Simulation summary

Y7Rh2Se2 (Imm2) by r2SCAN -> nearest-neighbour bond length d(Y–Rh) 2.80 angstrom, nearest-neighbour bond length d(Y–Se) 2.98 angstrom
AuAsF6 (Ia-3) by r2SCAN -> nearest-neighbour bond length d(As–F) 1.75 angstrom, nearest-neighbour bond length d(Au–F) 2.51 angstrom
monoclinic LiHgAsCl6 (C2) by r2SCAN+rVV10 -> nearest-neighbour bond length d(As–Cl) 2.27 angstrom, nearest-neighbour bond length d(Hg–Cl) 2.35 angstrom, nearest-neighbour bond length d(Li–Cl) 2.41 angstrom
monoclinic Ge(SeO3)2 (P21/c) by r2SCAN -> nearest-neighbour bond length d(Se–O) 1.71 angstrom, nearest-neighbour bond length d(Ge–O) 1.88 angstrom
monoclinic La3Ga2Si4 (C2/m) by r2SCAN -> Si–Si nearest-neighbor distance 2.36 angstrom, nearest-neighbour bond length d(Ga–Si) 2.43 angstrom, nearest-neighbour bond length d(La–Si) 3.14 angstrom
LaYAsTe (R3m) by r2SCAN+rVV10 -> nearest-neighbour bond length d(Y–As) 2.89 angstrom, nearest-neighbour bond length d(La–As) 3.02 angstrom, nearest-neighbour bond length d(Y–Te) 3.13 angstrom
orthorhombic WMnRhIr (Pmmm) by r2SCAN -> nearest-neighbour bond length d(Mn–Rh) 2.69 angstrom, nearest-neighbour bond length d(W–Ir) 2.69 angstrom
rhombohedral EuHfSb2 (R-3m) by r2SCAN+rVV10 -> nearest-neighbour bond length d(Hf–Sb) 2.93 angstrom, nearest-neighbour bond length d(Eu–Sb) 3.18 angstrom
Ba(IO3)F (P21/c) by r2SCAN+rVV10 -> nearest-neighbour bond length d(I–O) 1.82 angstrom, nearest-neighbour bond length d(Ba–F) 2.61 angstrom
orthorhombic KTbMo2O8 (Pbcn) by r2SCAN -> nearest-neighbour bond length d(Mo–O) 1.72 angstrom, nearest-neighbour bond length d(Tb–O) 2.30 angstrom, nearest-neighbour bond length d(K–O) 2.71 angstrom
Zr2TiPd9 (P4/mmm) by r2SCAN -> Pd–Pd nearest-neighbor distance 2.76 angstrom, nearest-neighbour bond length d(Ti–Pd) 2.76 angstrom, nearest-neighbour bond length d(Zr–Pd) 2.81 angstrom
monoclinic Sb2O3 (C2/m) by r2SCAN+rVV10 -> nearest-neighbour bond length d(Sb–O) 1.93 angstrom
Ba2CrCl6 (P21/c) by r2SCAN+U+rVV10 -> nearest-neighbour bond length d(Cr–Cl) 2.39 angstrom, nearest-neighbour bond length d(Ba–Cl) 3.11 angstrom
monoclinic Ag2GeF6 (P21/c) by r2SCAN -> nearest-neighbour bond length d(Ge–F) 1.80 angstrom, nearest-neighbour bond length d(Ag–F) 2.44 angstrom
LaMn4O(BO3)3 (Cm) by r2SCAN+U -> nearest-neighbour bond length d(B–O) 1.37 angstrom, nearest-neighbour bond length d(Mn–O) 2.10 angstrom, nearest-neighbour bond length d(La–O) 2.30 angstrom
tetragonal Mg4PdAg3 (P4/mmm) by r2SCAN -> nearest-neighbour bond length d(Mg–Pd) 2.75 angstrom, nearest-neighbour bond length d(Mg–Ag) 2.86 angstrom
monoclinic NiPS4 (C2/m) by r2SCAN+rVV10 -> nearest-neighbour bond length d(P–S) 2.19 angstrom, nearest-neighbour bond length d(Ni–S) 2.29 angstrom
orthorhombic AuAsS (Pca21) by r2SCAN+rVV10 -> nearest-neighbour bond length d(As–S) 2.27 angstrom, nearest-neighbour bond length d(Au–S) 2.44 angstrom
tetragonal BaScO2F (P4/mmm) by r2SCAN -> nearest-neighbour bond length d(Sc–F) 2.08 angstrom, nearest-neighbour bond length d(Sc–O) 2.08 angstrom, nearest-neighbour bond length d(Ba–O) 2.94 angstrom
La3RhIn3Sn2 (P-62m) by r2SCAN -> nearest-neighbour bond length d(Rh–In) 2.91 angstrom, nearest-neighbour bond length d(La–Rh) 3.03 angstrom, nearest-neighbour bond length d(In–Sn) 3.08 angstrom
Sr2YNbO6 (C2/m) by r2SCAN -> nearest-neighbour bond length d(Nb–O) 2.00 angstrom, nearest-neighbour bond length d(Y–O) 2.23 angstrom, nearest-neighbour bond length d(Sr–O) 2.50 angstrom
Pd6AuGa2 (Fmmm) by r2SCAN -> nearest-neighbour bond length d(Pd–Ga) 2.60 angstrom, nearest-neighbour bond length d(Pd–Au) 2.70 angstrom
Sc4AsPSe2 (P2/m) by r2SCAN -> nearest-neighbour bond length d(Sc–P) 2.62 angstrom, nearest-neighbour bond length d(Sc–As) 2.67 angstrom, nearest-neighbour bond length d(Sc–Se) 2.77 angstrom
trigonal Li3MoCl6 (P-31c) by r2SCAN+U -> nearest-neighbour bond length d(Li–Cl) 2.47 angstrom, nearest-neighbour bond length d(Mo–Cl) 2.47 angstrom